DFT results

Within band alignment in G0W0 (on r2SCAN's bands), a (0001)-oriented surface of trigonal AlGePo [P-3m1, No. 164] is found to have an ionisation energy of the most stable surface (G₀W₀) of 5.04 eV and a depth of the G0W0 quasiparticle conduction band edge below the vacuum level of 3.96 eV.